Calculated properties

crystal & space group & method & result \\
\hline
As1 Cu1 H1 La1 & P3m1, No. 156 & PBE & unit-cell volume 66.76 Å³; number of atoms in the cell 4; volume per atom 16.69 Å³ \\
orthorhombic YFeO3 & Pnma & rev-vdW-DF2 & unit-cell volume (Z = 4) 223.8 Å³ \\
Na1 O4 Se1 & P-1, No. 2 & PBEsol & unit-cell volume (Z = 2) 172.6 Å³; volume per atom 14.39 Å³ \\
Bi1 P1 Pb1 Sn1 & R3m, No. 160 & LAK & unit-cell volume (hexagonal axes, Z = 3) 447.7 Å³ \\